Computed values

Ba2Ag (space group R-3m) by r2SCAN+rVV10 → unit-cell volume (hexagonal axes) 445.9 Å³, number of atoms in the cell 9
CsCr2TiO8 (space group C2/m) by r2SCAN+U → conventional cell volume (Z = 2) 418.8 Å³
CeScSi (space group I4/mmm) by r²SCAN (remark: doubtful: the cell isn't fully relaxed) → unit-cell volume 286.5 Å³, number of formula units Z 4
SnSi4C3Ge2 (space group R3m) by GFN1-xTB (tight binding) → volume of the unit cell (hexagonal axes) 464.5 Å³, number of formula units Z 3
NiFeScO4 (space group Imma) by PBE → unit cell volume 309.7 Å³, number of formula units Z 4
K6Br5F (space group C2/m) by r2SCAN+rVV10 → unit cell volume 766.8 Å³, number of formula units Z 2, volume per atom 31.95 Å³
Ga2Al2AsN3 (space group P3m1) by PET-OMat-S (machine-learned potential) → unit cell volume (Z = 1) 117.4 Å³
Ta3Co3C (space group Fd-3m) by r²SCAN → unit-cell volume (112 atoms) 1449 Å³
CuIn5S8 (space group F-43m) by r2SCAN+rVV10 → unit cell volume (56 atoms) 1221 Å³
MnZr3N5 (space group Cm) by r²SCAN → conventional cell volume (18 atoms) 241.4 Å³
CsMn(HSO4)(SO4)·2H2O (space group P1) by r2SCAN+U → unit-cell volume 234.7 Å³, number of formula units Z 1
ZrTa6 (space group R-3) by EAM (force field) → unit cell volume (hexagonal axes, 21 atoms) 390.8 Å³, volume per atom 18.61 Å³
Ra4TeSH4 (space group Cmmm) by HSE06 → cell volume V (Z = 2) 546.9 Å³, volume per atom 27.34 Å³
RbSrSb (space group P63/mmc) by r²SCAN → volume of the unit cell 223.1 Å³, number of atoms in the cell 6, volume per atom 37.18 Å³
Rb2InWF6 (space group Fm-3m) by r2SCAN+U → unit cell volume (40 atoms) 791.2 Å³
ErIrSi3 (space group I4mm) by PBEsol → cell volume (Z = 2) 167.7 Å³